First-principles data

SnRh<sub>2</sub>Cr [I4/mmm, #139], -2% uniaxial strain along [110] / HSE03 / DOS near E<sub>F</sub> (about ±0.4 eV): 0.341 states/eV per atom / largest local magnetic moment (spin contribution): 3.476 μB / E<sub>strained</sub> − E<sub>unstrained</sub>: 4.962 meV atom⁻¹ / uniaxial stress σ (positive in tension): -5.442 GPa
Y<sub>0.25</sub>Ga<sub>1.75</sub>Se<sub>3</sub> [Cc, #9], random solid solution / DFT (r2SCAN) (remark: The cell didn't keep the structure that is given, since its atoms moved up to 1.1 Å from their sites, so its values are those of a distorted form) / mean atomic volume: 26 Å^3/atom
SnCdCu<sub>2</sub>Te<sub>2</sub>S<sub>2</sub> [Fmm2, #42], substitutional erbium on the cadmium site (Er<sub>Cd</sub>), in the growth that favours it most / r2SCAN+rVV10 with HSE06 band edges / defect formation energy of the +1 charge state for E<sub>F</sub> at the valence band edge: 1.10 eV / defect formation energy of the 0 charge state for E<sub>F</sub> at the valence band edge: 1.66 eV / defect formation energy of the -1 charge state for E<sub>F</sub> at the valence band edge: 2.62 eV
ordered In<sub>0.5</sub>Al<sub>0.5</sub>Sb [R3m, #160], -0.8% uniaxial strain along [11-20] / HSEsol / computed energy gap: 0.9 eV
SnBeN<sub>2</sub> [Pna2<sub>1</sub>, #33] / DFT (r2SCAN) (remark: signs depend on the cell's orientation) / electrooptic constant r<sub>33</sub>: -1.99 pm/V / electrooptic constant r<sub>13</sub>: 1.22 pm/V / electrooptic constant r<sub>51</sub>: 0.73 pm/V / electrooptic constant r<sub>23</sub>: 0.45 pm/V / electrooptic constant r<sub>42</sub>: 0.30 pm/V
BaSi on Si(001), with Er segregated at the interface / r2SCAN with HSE06 band edges (remark: this method failed its lab check; 4f levels left out) / n-type Schottky barrier height: 0.19 eV / p-type Schottky barrier height: 0.93 eV
PdFeNi<sub>2</sub>O<sub>6</sub> [R3, #146], at 600 K / r2SCAN+U / third-order force as a percentage of the second-order force for classical thermal displacements: 22 / four-phonon share of heat-carrying phonon scattering in per cent: 4 / 100 × κ<sub>C</sub>/(κ<sub>P</sub> + κ<sub>C</sub>): 7
BaSe<sub>2</sub>S [P-42<sub>1</sub>m, #113] / r2SCAN+rVV10 / distance to the convex hull: 52 meV atom⁻¹ / cohesive energy per atom: 3.91 eV/atom / calculated density: 4.96 g cm⁻³
Al<sub>2</sub>GaV [I4/mmm, #139] / DFT (r2SCAN) / T<sub>c</sub> (μ* = 0.10): 0.00 K / T<sub>c</sub> (μ* = 0.16): 0.00 K
Ti2IBr3 [No. 31] / r2SCAN+U+rVV10 / occupation n_3d per Ti atom: 2.7 / occupied Ti 3d band centre relative to the VBM: -1.13 eV / occupation n_5p per I atom: 5.4 / occupied I 5p band centre relative to the VBM: -2.94 eV / occupation n_4p per Br atom: 5.5 / occupied Br 4p band centre relative to the VBM: -3.79 eV
Sr<sub>2</sub>Si(001) covered by Sr<sub>2</sub>Sn(001) / r2SCAN+rVV10 with HSE06 band edges / barrier height for holes going from the film to the substrate: 0.419 eV / barrier height for electrons going from the substrate to the film: 0.154 eV
YSiTe<sub>3</sub> [P-1, #2] / derived from HSE06, and from the study of doping limits (r2SCAN+rVV10, against HSE06's band edges) / separation of the n-type and p-type Fermi-level pinning energies: 1.91 eV